Ta2VFeCo2 (space group C2/m)
functional: r2SCAN+rVV10
volume of the conventional unit cell: 154.0 Å³
number of atoms in the cell: 12
volume per atom: 12.83 Å³

Tl6SI4 (space group P4/mnc)
functional: revPBE
remark: it relaxed far from the starting structure
conventional cell volume: 1064 Å³
number of atoms in the cell: 22

KMoAsO6 (space group P312)
functional: r²SCAN
conventional cell volume (Z = 1): 131.0 Å³
volume per atom: 14.56 Å³

LiTiON (space group Imma)
functional: r²SCAN
cell volume (16 atoms): 146.7 Å³
volume per atom: 9.170 Å³

AgCuAl6 (space group P4/mmm)
functional: MACE-MPA-0 (machine-learned potential)
cell volume V: 127.0 Å³
number of formula units Z: 1

Ag3InF6 (space group P21/c)
functional: r²SCAN
unit cell volume: 296.2 Å³
number of formula units Z: 2

NaHg2GaS4 (space group P1)
functional: GGA-PBEsol
unit cell volume: 387.9 Å³
number of atoms in the cell: 16

SrNi2Be3Al6 (space group P6/mmm)
functional: GGA-PBE
unit cell volume (12 atoms): 185.4 Å³

Be4BO4N (space group R3m)
functional: GGA-PBE
unit cell volume (hexagonal axes, 30 atoms): 203.1 Å³
volume per atom: 6.770 Å³

Ba2TiSnSe6 (space group Fm-3m)
functional: mBEEF
volume of the conventional unit cell: 1128 Å³
number of atoms in the cell: 40
volume per atom: 28.20 Å³

Sr2PtSO6 (space group I4/m)
functional: GGA-PBE
unit cell volume (20 atoms): 245.0 Å³

orthorhombic Mo2C
functional: GGA-PBEsol
volume of the conventional unit cell (Z = 4): 146.1 Å³